At the GFN1-xTB (tight binding) level, GeSn8C (R3m) shows a unit-cell volume (hexagonal axes) of 841.9 Å³ and a number of atoms in the cell of 30.
At the DFT-PBEsol level, Al3MnSi2Y3 (P-62m) (remark: not the ground state) shows a unit-cell volume (Z = 1) of 168.2 Å³.
At the DFT-PBEsol level, NbO2 (P2_1/c) shows a unit-cell volume of 137.3 Å³ and a number of atoms in the cell of 12.
According to MACE-MPA-0 (machine-learned potential), HfOS (P2_13) has a unit-cell volume of 183.5 Å³ and a number of formula units Z of 4.
According to PBE+U, HfTi3O8 (Imm2) has a unit-cell volume (48 atoms) of 548.2 Å³.
According to r2SCAN0, CsCl-type AlIr has a unit-cell volume of 26.22 Å³ and a number of atoms in the cell of 2.
According to DFT-r2SCAN, Au6SnBi (Pmm2) has a unit-cell volume (8 atoms) of 163.6 Å³ and a volume per atom of 20.45 Å³.
According to DFT-HSE06, Zr3TiNb2Ge4 (Amm2) has a unit-cell volume of 355.4 Å³ and a number of formula units Z of 2.
According to r2SCAN+D3, sulvanite-type Cu3NbS4 has a unit-cell volume (8 atoms) of 160.1 Å³.
At the r2SCAN+rVV10 level, Ag2As2GaNbO10 (Pna2_1) shows a unit-cell volume of 871.7 Å³ and a number of formula units Z of 4.
According to r2SCAN+SOC, HfMoTaW (P4mm) has a unit-cell volume (4 atoms) of 69.89 Å³.
According to DFT-PBEsol, Ge5SnV3 (C2) has a unit-cell volume (Z = 2) of 271.1 Å³.
According to PET-OMat-S (machine-learned potential), Hg3Mg3Se7Zn (R3) has a unit-cell volume (hexagonal axes) of 1175 Å³ and a number of formula units Z of 3.
According to DFT-PBEsol, Al5Rh3 (Fmm2) has a unit-cell volume of 453.9 Å³ and a number of formula units Z of 4.
According to EAM (force field), FePd (R-3m) has a unit-cell volume (hexagonal axes) of 79.69 Å³ and a number of formula units Z of 3.
At the r2SCAN+rVV10 level, I3La (R-3) shows a unit-cell volume (hexagonal axes) of 1143 Å³ and a number of atoms in the cell of 24.
At the SevenNet-0 (machine-learned potential) level, Co2Fe5Ni5 (C2/m) shows a unit-cell volume of 269.5 Å³ and a number of atoms in the cell of 24.
At the DFT-PBE level, GeSn5C2 (R3m) shows a unit-cell volume (hexagonal axes, 24 atoms) of 555.5 Å³.
According to DFT (LDA), HgP2 (P6_3/mmc) has a unit-cell volume (6 atoms) of 119.5 Å³.
At the DFT-PBEsol level, Co2Fe (C2/c) shows a unit-cell volume of 128.3 Å³, a number of formula units Z of 4 and a volume per atom of 10.69 Å³.
According to r2SCAN+U, F2HgNi (Fdd2) has a unit-cell volume (32 atoms) of 528.6 Å³.
At the DFT-r2SCAN level, GeOZr3 (Cmcm) shows a unit-cell volume of 335.7 Å³, a number of atoms in the cell of 20 and a volume per atom of 16.79 Å³.
According to DFT-r2SCAN, ScFeIr6 (P4/mmm) has a unit-cell volume of 115.4 Å³ and a number of atoms in the cell of 8.
According to DFT-r2SCAN, AuBr5CuIRb2 (Fmm2) has a unit-cell volume of 1320 Å³, a number of atoms in the cell of 40 and a volume per atom of 32.99 Å³.